Crystal & Symmetry & Method & Result \\
\hline
Ca7Mg5Te4O24 & P1 & r2SCAN & unit cell volume 460.8 Å³; number of atoms in the cell 40 \\
Ca3GeN3 & R-3 & HSE06 & unit cell volume (hexagonal axes) 678.3 Å³; number of formula units Z 6 \\
Sr2AuP & R3m & r2SCAN & conventional cell volume (hexagonal axes) 382.9 Å³; number of atoms in the cell 12 \\
SrIrRh & Imma & HSE06 & unit cell volume 225.7 Å³; number of formula units Z 4 \\
RbInSe & Cmcm & PBEsol & cell volume V (12 atoms) 394.8 Å³ \\
Sn$_{2}$GeSi$_{4}$C$_{3}$ & Cm, no. 8 & PBEsol & volume of the unit cell (20 atoms) 305.9 Å³ \\
CaMgZn$_{2}$Ga & I-4m2, no. 119 & SG4 & unit cell volume (Z = 2) 199.7 Å³ \\
SbPSe & P4/nmm & rVV10 & volume of the conventional unit cell (Z = 2) 143.5 Å³ \\
C$_{11}$H$_{14}$O$_{5}$ & P2$_{1}$, no. 4 & r2SCAN+rVV10 & conventional cell volume (Z = 2) 509.4 Å³ \\
B$_{6}$P & R-3m, no. 166 & PBEsol & unit cell volume (hexagonal axes) 364.2 Å³; number of formula units Z 6 \\
Ba2GaSe4 & P21/c & r2SCAN & volume of the conventional unit cell 1744 Å³; number of atoms in the cell 56; volume per atom 31.15 Å³ \\
GeSn9 & R3m & LDA & unit cell volume (hexagonal axes, 30 atoms) 955.2 Å³; volume per atom 31.84 Å³ \\
Y$_{2}$Pt & Pnma, no. 62 & PET-MAD-S 1.6 (machine-learned potential) & cell volume (Z = 4) 298.3 Å³ \\
Fe$_{9}$Ge & C2/m, no. 12 & HSE06 & cell volume 250.2 Å³; number of atoms in the cell 20 \\
Ti$_{2}$N$_{2}$O & Cc, no. 9 & PBE & volume of the unit cell 212.9 Å³; number of formula units Z 4 \\
W$_{3}$Al & Fm-3m, no. 225 & r2SCAN & volume of the unit cell 248.5 Å³; number of atoms in the cell 16 \\